First-principles data

Calculations on monoclinic K₂AgIn₃Se₆ (space group C2/c) (structure relaxed with r2SCAN+rVV10) with PBE0 yield a calculated band gap of 2.76 eV. Calculations on tetragonal CuInSe₂ (copper indium selenide) (space group I4̄2m) with r²SCAN+D4 yield a calculated band gap of 1.39 eV. In the lab, CuInSe2 (I-42d) shows a band gap of 1.04 eV (298 K). Calculations on CaGeSi (space group R3m) with HSE06 hybrid DFT yield a calculated band gap of 0.00 eV. Calculations on SiAs4Se8 (space group P-1) with HSE06 hybrid DFT yield a calculated band gap of 1.74 eV. Calculations on trigonal Cs₂SnF₆ (cesium hexafluorostannate(IV)) (space group P3̄m1) with r2SCAN meta-GGA yield a calculated band gap of 6.65 eV. Calculations on HfSeTe (space group P3m1) (at 3 GPa) with BEEF-vdW yield a calculated band gap of 0.00 eV. Calculations on tetragonal ordered In₀.₅Al₀.₅Te (space group I4̄2d) with DFT-LDA yield a calculated band gap of 0.97 eV. Calculations on orthorhombic In₂SSe₂ (space group Imm2) with DFT-LDA yield a calculated band gap of 0.59 eV. Calculations on tetragonal RaMnAm₂S₅ (space group I4/mcm) with HSE06 hybrid DFT yield a calculated band gap of 0.88 eV. Calculations on Ag2AsOF5 (space group Imm2) with DD-RSH-CAM yield a calculated band gap of 6.49 eV. Calculations on monoclinic Ca₂GaSe₄ (space group P2₁/c) with DD-r²SCANH yield a calculated band gap of 2.28 eV. With r²SCAN+rVV10, we obtain for monoclinic NpB₂O₆ (space group C2) a calculated band gap of 1.10 eV. Calculations on hexagonal BaMnCO₃F₂ (space group P6₃/m) ((0001)-layered antiferromagnetic order) with HSE06 hybrid DFT yield a calculated band gap of 5.62 eV. With HSE06 hybrid DFT, we obtain for rhombohedral PdNi₂Ge₄ (space group R3̄m) a calculated band gap of 0.00 eV. Calculations on PbGa2I6 (space group R3) with HSE06 hybrid DFT yield a calculated band gap of 2.88 eV. Calculations on trigonal SiSe₂ (silicon(IV) selenide) (space group P3̄m1) with vdW-DF-cx yield a calculated band gap of 0.33 eV. Measurements on SiSe2 (phase not stated) find a band gap of 2.4 eV. Calculations on orthorhombic BaTa₂O₆ (barium metatantalate) (space group Pbam) with r2SCAN meta-GGA yield a calculated band gap of 3.47 eV. Experiment gives BaTa2O6 (orthorhombic) a band gap of 4.1 eV. With HSE06 hybrid DFT, we obtain for AcInF6 (space group Fm-3m) a calculated band gap of 7.73 eV. With HSE06 hybrid DFT, we obtain for Cs2CuBrCl3 (space group I4mm) a calculated band gap of 0.75 eV. Calculations on monoclinic TlB₃O₅ (thallium triborate) (space group C2/c) with HSE06 hybrid DFT yield a calculated band gap of 4.71 eV. Calculations on tetragonal BeCdSn₂As₄ (space group I4̄2m) with HSE06 hybrid DFT yield a calculated band gap of 0.67 eV. With HSE06 hybrid DFT, we obtain for triclinic Cu₂HgBrCl₂I (space group P1) ((001) in-plane biaxial strain of +1.6%) a calculated band gap of 1.73 eV. Calculations on tetragonal Sc₂RuPd (space group P4/mmm) with AM05 yield a calculated band gap of 0.00 eV. Calculations on monoclinic CaGaTeO₅ (space group C2/c) with HSE06 hybrid DFT yield a calculated band gap of 0.00 eV.